RbTlTiO3 (Cmcm)
functional: r²SCAN
effective hole mass parallel to a: 1.1 m₀
hole effective mass along [001]: 3.2 m₀
m*_h,b: 9.1 m₀

YZnAsO (P4/nmm)
functional: r²SCAN
hole effective mass in the ab plane: 0.29 m₀
hole effective mass along [001]: 1.9 m₀

intermetallic Li₄RaBi₂ (R3̄m)
functional: r2SCAN+rVV10
hole effective mass in the ab plane: 0.36 m₀
hole effective mass along [001]: 1.2 m₀

rubidium beryllium plutonium selenide RbBePuSe₃ (P2₁/m)
functional: r2SCAN+rVV10
m*_h,b: 1.5 m₀
effective mass of holes in the [101] direction: 12 m₀

sodium iron rhenium oxide Na₂FeReO₆ (R3̄)
functional: r2SCAN+U
hole effective mass in the ab plane: 4.3 m₀
hole effective mass along [001]: 2.2 m₀

cesium lead neptunium chloride CsPb₂NpCl₈ (P1̄)
functional: r2SCAN+rVV10
effective mass of holes in the [11̄0] direction: 6.0 m₀
hole mass 3° off [110]: 34 m₀

InCrCl₂F (P4/mmm)
functional: r2SCAN+U
hole effective mass in the ab plane: 0.45 m₀

CsSrAsSe₄ (P2₁/m)
functional: r2SCAN+rVV10
m*_h,b: 0.35 m₀
hole mass 3° off [101̄]: 9.4 m₀
hole mass 17° off [101]: 17 m₀

Tl2Ge3Br8 (C2/m)
functional: r2SCAN+rVV10
hole effective mass m_h* at 25° from the (001) normal: 0.30 m₀
hole mass 4° off [101̄]: 2.0 m₀
m*_h,b: 2.1 m₀

chromium oxide Cr₃O₈ (Pnnm)
functional: r2SCAN+U
hole effective mass along [001]: 0.92 m₀
m*_h,b: 6.7 m₀
effective hole mass parallel to a: 8.2 m₀

Na₂(OH)I (P2₁/m)
functional: r²SCAN
m*_h,b: 0.26 m₀
valence-band hole effective mass at an angle of 4° to the reciprocal axis a*: 7.2 m₀
hole mass 4° off the c-axis: 14 m₀

Sn3Se2S2 (C2/m)
functional: r2SCAN+rVV10
hole mass 3° off [101̄]: 0.62 m₀
hole mass 16° off [101]: 1.3 m₀
m*_h,b: 1.6 m₀

KPtH₂Cl₈ (P1̄)
functional: r2SCAN+rVV10
valence-band hole effective mass at an angle of 2° to a: 3.4 m₀
hole effective mass m_h* at 3° from the b* axis: 4.5 m₀
hole effective mass m_h* at 2° from the (001) normal: 26 m₀

sodium strontium zinc antimonide Na₂SrZnSb₂ (Pmc2₁)
functional: r2SCAN+rVV10
effective hole mass parallel to a: 0.17 m₀
hole effective mass along [001]: 0.82 m₀
m*_h,b: 6.4 m₀

AlNS₂Cl₄ (Pnma)
functional: r2SCAN+rVV10
m*_h,b: 1.7 m₀
hole effective mass along [001]: 7.6 m₀
effective hole mass parallel to a: 8.0 m₀

C₁₀H₁₂Cl₂N₄O₂Zn (P1̄)
functional: r2SCAN+rVV10
hole mass 25° off [101]: 7.5 m₀
effective hole mass along a direction 6 degrees from the crystallographic b axis: 14 m₀
hole mass 13° off [101̄]: 44 m₀

KCdAsO4 (R-3)
functional: r²SCAN
hole effective mass in the ab plane: 8.4 m₀
hole effective mass along [001]: 20 m₀

iron chloride Fe₃Cl₈ (C2/m)
functional: r2SCAN+U+rVV10
m*_h,b: 29 m₀

CuSe₂O₅ (C2/c)
functional: r2SCAN+rVV10
hole mass 3° off the c-axis: 2.9 m₀
valence-band hole effective mass at an angle of 3° to the reciprocal axis a*: 5.7 m₀
m*_h,b: 7.6 m₀

K₂Mg₃SiP₄ (C222)
functional: r²SCAN
m*_h,b: 0.61 m₀
effective hole mass parallel to a: 0.97 m₀
hole effective mass along [001]: 1.3 m₀

KUO2(SO4)(OH)·H2O (P21/c)
functional: r²SCAN
m*_h,b: 9.2 m₀
hole mass 4° off the c-axis: 15 m₀

Co₃Mn₃Sb₂O₁₆ (P1)
functional: r2SCAN+U
m*_h,b: 11 m₀
valence-band hole effective mass at an angle of 15° to the reciprocal axis a*: 29 m₀

rubidium beryllium vanadium fluoride RbBe₂VF₈ (R3̄)
functional: r2SCAN+U
hole effective mass in the ab plane: 30 m₀

Nd3CuSiS7 (P63)
functional: r²SCAN
hole effective mass in the ab plane: 1.6 m₀
hole effective mass along [001]: 6.1 m₀

EuPtSbO₆ (P3̄1c)
functional: r²SCAN
hole effective mass in the ab plane: 2.9 m₀
hole effective mass along [001]: 7.1 m₀

KAu3SeS (P3m1)
functional: r2SCAN+rVV10
hole effective mass in the ab plane: 0.36 m₀
hole effective mass along [001]: 0.93 m₀

C₂₀H₁₈N₄O₁₂S₂ (P1̄)
functional: r2SCAN+rVV10
valence-band hole effective mass at an angle of 3° to a: 4.5 m₀
hole effective mass m_h* at 4° from the b* axis: 6.5 m₀

scandium rhodium oxide Sc₆RhO₁₂ (R3̄)
functional: r²SCAN
hole effective mass in the ab plane: 5.5 m₀
hole effective mass along [001]: 4.4 m₀

YHBr₂ (R3m)
functional: r2SCAN+rVV10
hole effective mass in the ab plane: 1.6 m₀
hole effective mass along [001]: 0.92 m₀

aluminum molybdenum fluoride Al₂MoF₉ (P3̄m1)
functional: r2SCAN+U
hole effective mass in the ab plane: 8.1 m₀

C9H9F3N2O3S (P21)
functional: r2SCAN+rVV10
m*_h,b: 12 m₀
m_h* (⊥ bc plane): 24 m₀
hole effective mass along [001]: 36 m₀

Cu₄(PO₄)₃ (P1̄)
functional: r²SCAN
effective hole mass along a direction 4 degrees from the crystallographic b axis: 10 m₀
valence-band hole effective mass at an angle of 5° to a: 28 m₀